Calculations on the magnesium tin antimonide MgSn₂Sb₂ (C2, #5) with r2SCAN+rVV10 yield a volume of the conventional unit cell of 2064 Å³ and a number of formula units Z of 12.
With GGA-PBE, we obtain for SnSi4 (R-3m) a volume of the conventional unit cell (hexagonal axes) of 696.9 Å³ and a number of formula units Z of 6.
Calculations on tetragonal Mn2B (I4/mcm) with vdW-DF3-opt2 yield a volume of the conventional unit cell (Z = 4) of 104.0 Å³ and a volume per atom of 8.670 Å³.
With MACE-MPA-0 (machine-learned potential), we obtain for the lanthanum copper titanium selenide La₂CuTiSe₆ (Fm3̄m, #225) a volume of the conventional unit cell of 954.1 Å³, a number of atoms in the cell of 40 and a volume per atom of 23.85 Å³.
Calculations on MoNiCuIr (Pmmm) with GGA-PBE yield a volume of the conventional unit cell (4 atoms) of 53.13 Å³.
Calculations on Be₂LiBS₄ (I4̄2m, #121) with r²SCAN yield a volume of the conventional unit cell (16 atoms) of 233.0 Å³.
With r2SCAN+rVV10, we obtain for AgGeSiTe₄ (P4/nmm, #129) a volume of the conventional unit cell (14 atoms) of 365.3 Å³ and a volume per atom of 26.09 Å³.
Calculations on ZrTi2B2C (Cmmm) with r²SCAN yield a volume of the conventional unit cell (12 atoms) of 138.6 Å³.
With r2SCAN+D3(BJ)-ATM, we obtain for Lu2BiO2 (I4/mmm) a volume of the conventional unit cell of 187.8 Å³ and a number of atoms in the cell of 10.
Calculations on MgAgAs-type SnAuLu with GGA-PBEsol yield a volume of the conventional unit cell (Z = 4) of 282.0 Å³.
Calculations on the titanium hafnium germanide Ti₄HfGe₃ (I4/mcm, #140) with GGA-PBEsol yield a volume of the conventional unit cell of 520.7 Å³ and a number of atoms in the cell of 32.
With PET-MAD-S 1.6 (machine-learned potential), we obtain for thallium hexafluoroantimonate (R3̄, #148) a volume of the conventional unit cell (hexagonal axes) of 387.9 Å³, a number of formula units Z of 3 and a volume per atom of 16.16 Å³.
With MACE-MPA-0 (machine-learned potential), we obtain for the iron nickel boride Fe₃NiB₄ (Imm2, #44) a volume of the conventional unit cell (16 atoms) of 124.7 Å³.
Calculations on Mg3P2 (Ia-3) with GGA-PBEsol yield a volume of the conventional unit cell (Z = 16) of 1722 Å³.
Calculations on Zn₄OF₆ (P4₂/nmc, #137) with r²SCAN yield a volume of the conventional unit cell of 238.7 Å³ and a number of formula units Z of 2.
With r2SCAN+rVV10, we obtain for the sodium calcium cerium selenide Na₂Ca₃CeSe₆ (C2/m, #12) a volume of the conventional unit cell (Z = 2) of 615.1 Å³.
With GGA-PBEsol, we obtain for the strontium ruthenium niobium oxide Sr₂RuNbO₆ (Fm3̄m, #225) a volume of the conventional unit cell of 495.9 Å³ and a number of formula units Z of 4.
With GGA-PBEsol, we obtain for Na2GeWSe6 (R3) a volume of the conventional unit cell (hexagonal axes, 30 atoms) of 748.9 Å³.
Calculations on CeB4 (P4/mbm) with PET-OMATPES (a learned potential that was trained on r2SCAN), at its own relaxed structure and not DFT's yield a volume of the conventional unit cell of 209.8 Å³ and a number of atoms in the cell of 20.
With GGA-PBEsol, we obtain for the lead chromium fluoride PbCrF₆ (R3̄m, #166) a volume of the conventional unit cell (hexagonal axes) of 303.8 Å³ and a number of atoms in the cell of 24.
With HSE12s, we obtain for the zirconium nickel arsenide ZrNiAs (P6₃/mmc, #194) a volume of the conventional unit cell (6 atoms) of 94.11 Å³.
With Stillinger-Weber (force field), we obtain for Zn₅S₄Se (I4̄, #82) a volume of the conventional unit cell of 411.7 Å³ and a number of formula units Z of 2.
With r2SCAN+rVV10, we obtain for La2SbTe (P4/mmm) a volume of the conventional unit cell of 136.8 Å³ and a number of atoms in the cell of 4.
With GGA-PBE, we obtain for Y2Mn5Fe6Co6 (R-3m) a volume of the conventional unit cell (hexagonal axes) of 729.6 Å³ and a number of formula units Z of 3.